Simulation summary

PET-OMAD-S (machine-learned potential) run on CaBaTi2O6 [Amm2, #38] finished: volume of the conventional unit cell = 248.7 Å³, number of atoms in the cell = 20, volume per atom = 12.44 Å³